{"compound": "Rb2Fe3Si2O9", "space_group": "No. 164", "method": "r2SCAN", "remark": "the magnetic order is undecided", "largest local moment [Bohr magnetons]": 3.63, "μ0M [T]": 0.00, "spin polarization ratio at the Fermi energy (absolute value) [%]": 0.0, "energy by which FM order is favored over the best competing order [meV per magnetic atom]": -55.3}
{"compound": "Cs2MnAuAs", "space_group": "P4/nmm", "method": "r2SCAN+rVV10", "largest local moment [Bohr magnetons]": 3.86, "μ0M [T]": 0.00, "spin polarization ratio at the Fermi energy (absolute value) [%]": 0.0, "energy by which FM order is favored over the best competing order [meV per magnetic atom]": -226}